First-principles data

Task: estimate the r²SCAN with HSE06 band edges result for Cl on O's site in NbSbO4 (Pna21) (site 4a at 0.08 0.7 0.44) (remark: further charges may be stable).
Answer: N$_{unpaired}$ (q = +1) 0.00 and N$_{unpaired}$ (q = 0) 1

Q: What does r²SCAN with HSE06 band edges give for a vacant cesium site in Cs$_{2}$UO$_{2}$(P$_{2}$O$_{7}$) (No. 59) (Wyckoff position 4f (0.57, 0.25, 0.49)) (remark: further charges may be stable)?
A: The N$_{unpaired}$ (q = 0) is 1 and the N$_{unpaired}$ (q = -1) is 0.00.

Q: What does r²SCAN with HSE06 band edges give for a nitrogen atom occupying an oxygen lattice site in K$_{2}$Na$_{4}$Be$_{2}$O$_{5}$ (potassium sodium beryllium oxide) (No. 136) (Wyckoff position 8j (0.23, 0.23, 0.36))?
A: The N$_{unpaired}$ (q = +1) is 0.00, the N$_{unpaired}$ (q = 0) is 1 and the N$_{unpaired}$ (q = -1) is 0.00.

Task: estimate the r²SCAN with HSE06 band edges result for C on N's site in BaZrN2 (P4/nmm) (site 2a at 0.75 0.25 0).
Answer: N$_{unpaired}$ (q = 0) 1 and N$_{unpaired}$ (q = -1) 0.00

Task: estimate the r²SCAN with HSE06 band edges result for F on O's site in AlTaO4 (I41md) (site 8b at 0 0.2 0.25) (remark: further charges may be stable).
Answer: N$_{unpaired}$ (q = +1) 0.00 and N$_{unpaired}$ (q = 0) 1

Task: estimate the r²SCAN with HSE06 band edges result for Sc vacancy in Ba3Sc4O9 (R-3m) (site 6c at 0 0 0.28) (remark: further charges may be stable).
Answer: N$_{unpaired}$ (q = +3) 0.00, N$_{unpaired}$ (q = +2) 1, N$_{unpaired}$ (q = +1) 0.00 and N$_{unpaired}$ (q = -3) 0.00

Task: estimate the r²SCAN with HSE06 band edges result for a carbon atom occupying an oxygen lattice site in monoclinic RbTaO$_{3}$ (Wyckoff site 4i, x = 0.12, y = 0, z = 0.45).
Answer: N$_{unpaired}$ (q = +4) 0.00, N$_{unpaired}$ (q = +3) 1, N$_{unpaired}$ (q = +1) 1, N$_{unpaired}$ (q = 0) 0.00 and N$_{unpaired}$ (q = -2) 0.00

Task: estimate the r²SCAN with HSE06 band edges result for O vacancy in Mg2Mo3O8 (P63mc) (site 6c at 0.49 0.51 0.58).
Answer: N$_{unpaired}$ (q = +2) 0.00, N$_{unpaired}$ (q = +1) 1, N$_{unpaired}$ (q = 0) 0.00 and N$_{unpaired}$ (q = -1) 1

Q: What does r²SCAN with HSE06 band edges give for a niobium atom occupying a zirconium lattice site in NaCuZrS$_{3}$ (sodium copper zirconium sulfide) (No. 63)?
A: The N$_{unpaired}$ (q = +1) is 0.00, the N$_{unpaired}$ (q = 0) is 1 and the N$_{unpaired}$ (q = -1) is 2.

Q: What does r²SCAN with HSE06 band edges give for a fluorine atom occupying an oxygen lattice site in IrV$_{3}$O$_{9}$ (iridium vanadium oxide) (No. 15) (Wyckoff site 8f, x = 0.1, y = 0.39, z = 0.91) (remark: further charges may be stable)?
A: The N$_{unpaired}$ (q = +1) is 0.00 and the N$_{unpaired}$ (q = 0) is 1.

Q: What does r²SCAN with HSE06 band edges give for a nitrogen atom occupying an oxygen lattice site in B-type Sc$_{2}$O$_{3}$ (No. 12) (2a position with (x, y, z) = (0, 0, 0)) (remark: further charges may be stable)?
A: The N$_{unpaired}$ (q = +3) is 2, the N$_{unpaired}$ (q = +2) is 1, the N$_{unpaired}$ (q = 0) is 1 and the N$_{unpaired}$ (q = -1) is 0.00.

Task: estimate the r²SCAN with HSE06 band edges result for a strontium-on-zinc antisite defect in Sr$_{2}$ZnS$_{3}$ (strontium zinc sulfide) (No. 62).
Answer: N$_{unpaired}$ (q = +1) 1 and N$_{unpaired}$ (q = 0) 0.00

Task: estimate the r²SCAN with HSE06 band edges result for Zr on Y's site in SrY2O4 (Cmcm) (remark: further charges may be stable).
Answer: N$_{unpaired}$ (q = +1) 0.00 and N$_{unpaired}$ (q = 0) 1

Task: estimate the r²SCAN with HSE06 band edges result for Ca on Mo's site in scheelite-type CaMoO4 (I41/a).
Answer: N$_{unpaired}$ (q = +3) 1, N$_{unpaired}$ (q = +2) 2, N$_{unpaired}$ (q = +1) 1, N$_{unpaired}$ (q = 0) 0.00, N$_{unpaired}$ (q = -1) 1 and N$_{unpaired}$ (q = -2) 0.00

Task: estimate the r²SCAN with HSE06 band edges result for a chromium-for-tin substitution (CrSn) in benitoite-type BaSnSi3O9.
Answer: N$_{unpaired}$ (q = +2) 0.00, N$_{unpaired}$ (q = +1) 1, N$_{unpaired}$ (q = 0) 2 and N$_{unpaired}$ (q = -1) 3

Task: estimate the r²SCAN+rVV10 with HSE06 band edges result for Mn on Ga's site in Ga2Te3 (Cc) (site 4a at 0 0.09 0) (remark: further charges may be stable).
Answer: N$_{unpaired}$ (q = 0) 4 and N$_{unpaired}$ (q = -1) 5